Calculated properties

compound, space group, method, result
Sr2CaTi3O9, Cmmm, rigid-ion Morse (force field), unit cell volume 355.4 Å³; number of formula units Z 2
LiZn2ScO4, I-42m, MACE-MPA-0 (machine-learned potential), unit cell volume (Z = 2) 199.1 Å³
La3Si3F2, Cmcm, DFT-PBEsol, unit cell volume 646.1 Å³; number of formula units Z 4
TiNb5Rh4Cu4Al2, Fmm2, DFT-r2SCAN, unit cell volume 958.8 Å³; number of formula units Z 4